First-principles data

[r²SCAN+rVV10] La₄BiTe₃ (space group No. 139): mean Bader charge (La) = 1.51 e, mean Bader charge (Bi) = -1.65 e, mean Bader charge (Te) = -1.47 e
[r²SCAN] MgCdS2 (space group Pna21): volume = 24.0 Å³ per atom
[SevenNet-0 (machine-learned potential)] Ga₆PAs₅ (space group No. 5): shear modulus (Hill average) = 28.08 GPa, Young's modulus (Hill average) = 73.21 GPa, Poisson's ratio (Hill average) = 0.303, Vickers hardness (empirical estimate) = 4.240 GPa, longitudinal speed of sound in a polycrystal = 4.502 km/s, transverse speed of sound in a polycrystal = 2.391 km/s
[r²SCAN+rVV10 with HSE06 band edges] R-3m CuInO2(11-20) on P-4m2 AlInAs2(112) [zincblende (110)]: valence offset (film less substrate) = -0.94 eV, conduction offset (film less substrate) = -0.65 eV
[GGA-PBEsol] Na2Be4(B2O5)(BO3)2 (space group P1): formation energy = -2.55 eV per atom
[HSE] PtAg₃ (space group No. 221): lowest optical phonon at the zone centre (negative if imaginary) = 110.9 cm⁻¹
[r²SCAN] In₂Al₂N₃As (space group No. 35), under 1.5 GPa: lattice constant a = 6.810 Å, lattice constant b = 7.156 Å, lattice constant c = 5.000 Å, density = 5.458 g/cm³, mean distance to the nearest neighbour = 2.050 Å, shortest distance from N to its first shell of neighbours = 1.910 Å
[r²SCAN+rVV10] Ba4PCl5 (space group Immm): nearest neighbours (Ba–Cl) = 3.07 Å, nearest neighbours (Ba–P) = 3.18 Å